Simulation summary

formula & symmetry & theory & result \\
\hline
Mg$_{2}$PI & R$\bar{3}$m & PBEsol & density 3.704 g/cm³; average distance from each atom to its closest neighbor 2.730 Å; a-axis length 3.975 Å; unit cell dimension c 20.30 Å; average distance from the Mg site to its 3 nearest neighbors 2.579 Å \\
CsBaBi & P$\bar{6}$2m & r2SCAN+rVV10 & density 5.47 g/cm³; cohesive energy (E$_{coh}$) 2.70 eV per atom \\
BaSrCa2 & P4/mmm & r2SCAN & density 2.44 g/cm³; total DOS at the Fermi energy 1.62 per eV per atom \\
PtOF$_{2}$ & Cmc2$_{1}$ & r2SCAN+D4 & density 8.68 g/cm³ \\